1. CsCaBr3 (Cmcm): r2SCAN unit cell volume (Z = 4) 723.8 Å³